Calculated properties

According to r2SCAN meta-GGA, La3Pd2In3 (P-62m, hexagonal) has a number of electrons in occupied 5s states per In atom of 1.2, an occupied In 5s band centre relative to EF of -5.27 eV, a number of electrons in occupied 5p states per In atom of 2.0 and an occupied In 5p band centre relative to EF of -1.77 eV.

According to r²SCAN+rVV10, C5H9NO6S (P-1, triclinic) has a number of electrons in occupied 2p states per C atom of 2.2, a mean energy of the filled carbon 2p states measured from the valence band edge of -5.84 eV, a number of electrons in occupied 1s states per H atom of 0.5, a mean energy of the filled hydrogen 1s states measured from the valence band edge of -6.56 eV, a number of electrons in occupied 2p states per O atom of 4.7 and a mean energy of the filled oxygen 2p states measured from the valence band edge of -3.78 eV.

At the r2SCAN meta-GGA level, Co2GaAl (P4/mmm, tetragonal) shows a number of electrons in occupied 3p states per Al atom of 2.3 and an occupied Al 3p band centre relative to EF of -4.40 eV.

According to r2SCAN meta-GGA, PdPtAuSn (I-4m2, tetragonal) has a number of electrons in occupied 5s states per Sn atom of 1.4, an occupied Sn 5s band centre relative to EF of -8.48 eV, a number of electrons in occupied 5p states per Sn atom of 2.7 and an occupied Sn 5p band centre relative to EF of -4.68 eV.

According to r²SCAN+U, SrGeMoO5 (C2/c, monoclinic) has a number of electrons in occupied 4s states per Ge atom of 0.5, a mean energy of the filled germanium 4s states measured from the valence band edge of -8.80 eV, a number of electrons in occupied 4p states per Ge atom of 1.0, a mean energy of the filled germanium 4p states measured from the valence band edge of -5.81 eV, a number of electrons in occupied 4d states per Mo atom of 3.7 and a mean energy of the filled molybdenum 4d states measured from the valence band edge of -4.09 eV.

At the r²SCAN+rVV10 level, C14H14N4O3S (P21) shows a number of electrons in occupied 2p states per N atom of 3.6, a mean energy of the filled nitrogen 2p states measured from the valence band edge of -6.25 eV, a number of electrons in occupied 3p states per S atom of 4.4 and a mean energy of the filled sulfur 3p states measured from the valence band edge of -1.05 eV.

At the r2SCAN meta-GGA level, NaY(SeO3)2 (Pna2_1, orthorhombic) shows a number of electrons in occupied 4d states per Y atom of 1.1, a mean energy of the filled yttrium 4d states measured from the valence band edge of -3.30 eV, a number of electrons in occupied 4p states per Se atom of 2.1, a mean energy of the filled selenium 4p states measured from the valence band edge of -4.80 eV, a number of electrons in occupied 2p states per O atom of 4.9 and a mean energy of the filled oxygen 2p states measured from the valence band edge of -2.55 eV.

At the r2SCAN meta-GGA level, MgCuAu4Al2 (R-3m, rhombohedral) shows a number of electrons in occupied 3d states per Cu atom of 9.8, an occupied Cu 3d band centre relative to EF of -2.80 eV, a number of electrons in occupied 5d states per Au atom of 9.7, an occupied Au 5d band centre relative to EF of -5.58 eV, a number of electrons in occupied 3p states per Al atom of 2.8 and an occupied Al 3p band centre relative to EF of -4.32 eV.

At the r2SCAN meta-GGA level, La2Ni2SbP (P-6m2) shows a number of electrons in occupied 5s states per Sb atom of 1.5, an occupied Sb 5s band centre relative to EF of -9.87 eV, a number of electrons in occupied 5p states per Sb atom of 3.7, an occupied Sb 5p band centre relative to EF of -3.14 eV, a number of electrons in occupied 3p states per P atom of 3.8 and an occupied P 3p band centre relative to EF of -3.50 eV.

At the r2SCAN meta-GGA level, Cu2AgAu4 (Pbam, orthorhombic) shows a number of electrons in occupied 3d states per Cu atom of 9.8, an occupied Cu 3d band centre relative to EF of -2.43 eV, a number of electrons in occupied 4d states per Ag atom of 9.9, an occupied Ag 4d band centre relative to EF of -4.56 eV, a number of electrons in occupied 5d states per Au atom of 9.8 and an occupied Au 5d band centre relative to EF of -4.36 eV.

At the r2SCAN meta-GGA level, La2Au4GeBi (P-3m1, trigonal) shows a number of electrons in occupied 6p states per Bi atom of 3.6 and an occupied Bi 6p band centre relative to EF of -2.82 eV.

According to r²SCAN+rVV10, C15H15NO (P2_1, monoclinic) has a number of electrons in occupied 2p states per N atom of 3.8 and a mean energy of the filled nitrogen 2p states measured from the valence band edge of -3.68 eV.

At the r2SCAN meta-GGA level, HgSnGeO5 (C2/c) shows a number of electrons in occupied 4s states per Ge atom of 0.5, a mean energy of the filled germanium 4s states measured from the valence band edge of -7.15 eV, a number of electrons in occupied 4p states per Ge atom of 1.0, a mean energy of the filled germanium 4p states measured from the valence band edge of -3.98 eV, a number of electrons in occupied 2p states per O atom of 5.1 and a mean energy of the filled oxygen 2p states measured from the valence band edge of -2.39 eV.

At the r2SCAN meta-GGA level, MoRuP2 (P6_3/mmc, hexagonal) shows a number of electrons in occupied 4d states per Mo atom of 5.5, an occupied Mo 4d band centre relative to EF of -3.31 eV, a number of electrons in occupied 4d states per Ru atom of 7.4, an occupied Ru 4d band centre relative to EF of -3.06 eV, a number of electrons in occupied 3p states per P atom of 3.4 and an occupied P 3p band centre relative to EF of -4.94 eV.

According to r²SCAN+rVV10, C6H7N3 (P21/c) has a number of electrons in occupied 2p states per C atom of 2.7, a mean energy of the filled carbon 2p states measured from the valence band edge of -5.35 eV, a number of electrons in occupied 1s states per H atom of 0.6, a mean energy of the filled hydrogen 1s states measured from the valence band edge of -5.55 eV, a number of electrons in occupied 2p states per N atom of 3.3 and a mean energy of the filled nitrogen 2p states measured from the valence band edge of -3.76 eV.

At the r2SCAN meta-GGA level, TaNbMnB4 (Imm2, orthorhombic) shows a number of electrons in occupied 2p states per B atom of 2.5 and an occupied B 2p band centre relative to EF of -5.46 eV.

According to r2SCAN meta-GGA, RaSrCaMoO6 (F-43m, cubic) has a number of electrons in occupied 4d states per Mo atom of 3.3, a mean energy of the filled molybdenum 4d states measured from the valence band edge of -3.95 eV, a number of electrons in occupied 2p states per O atom of 5.1 and a mean energy of the filled oxygen 2p states measured from the valence band edge of -1.78 eV.

At the r²SCAN+U level, Sr6Fe5O15 (P1, triclinic) shows a number of electrons in occupied 3d states per Fe atom of 5.7, a mean energy of the filled iron 3d states measured from the valence band edge of -5.75 eV, a number of electrons in occupied 2p states per O atom of 5.1 and a mean energy of the filled oxygen 2p states measured from the valence band edge of -2.61 eV.

According to r2SCAN meta-GGA, V4WMo5 (P4/mmm, tetragonal) has a number of electrons in occupied 3d states per V atom of 3.9, an occupied V 3d band centre relative to EF of -1.65 eV, a number of electrons in occupied 5d states per W atom of 4.9, an occupied W 5d band centre relative to EF of -2.86 eV, a number of electrons in occupied 4d states per Mo atom of 5.3 and an occupied Mo 4d band centre relative to EF of -2.29 eV.

At the r2SCAN meta-GGA level, Ba8Au5Ge (I-4, tetragonal) shows a number of electrons in occupied 5p states per Ba atom of 6.0, an occupied Ba 5p band centre relative to EF of -14.38 eV, a number of electrons in occupied 5d states per Au atom of 9.9, an occupied Au 5d band centre relative to EF of -4.70 eV, a number of electrons in occupied 4s states per Ge atom of 1.8 and an occupied Ge 4s band centre relative to EF of -7.35 eV.

At the r²SCAN+U level, LaCr(AsO4)2 (P-3m1) shows a number of electrons in occupied 4s states per As atom of 0.5, a mean energy of the filled arsenic 4s states measured from the valence band edge of -8.90 eV, a number of electrons in occupied 4p states per As atom of 1.1, a mean energy of the filled arsenic 4p states measured from the valence band edge of -5.12 eV, a number of electrons in occupied 2p states per O atom of 4.9 and a mean energy of the filled oxygen 2p states measured from the valence band edge of -2.82 eV.

According to r2SCAN meta-GGA, Zr5Sn3B (P6_3/mcm, hexagonal) has a number of electrons in occupied 4d states per Zr atom of 3.1, an occupied Zr 4d band centre relative to EF of -1.87 eV, a number of electrons in occupied 5s states per Sn atom of 1.3, an occupied Sn 5s band centre relative to EF of -7.81 eV, a number of electrons in occupied 5p states per Sn atom of 3.0 and an occupied Sn 5p band centre relative to EF of -2.60 eV.

According to r2SCAN meta-GGA, Sc5MgIn4 (Pmmm, orthorhombic) has a number of electrons in occupied 3d states per Sc atom of 1.9, an occupied Sc 3d band centre relative to EF of -1.27 eV, a number of electrons in occupied 5s states per In atom of 1.2, an occupied In 5s band centre relative to EF of -5.84 eV, a number of electrons in occupied 5p states per In atom of 2.5 and an occupied In 5p band centre relative to EF of -2.42 eV.

At the r²SCAN+rVV10 level, BaLaMnSe3 (Cmcm) shows a number of electrons in occupied 5p states per Ba atom of 6.0, an occupied Ba 5p band centre relative to EF of -14.67 eV, a number of electrons in occupied 5d states per La atom of 2.1, a number of electrons in occupied 4f states per La atom of 0.2, an occupied La 4f band centre relative to EF of -3.03 eV and a number of electrons in occupied 3d states per Mn atom of 5.5.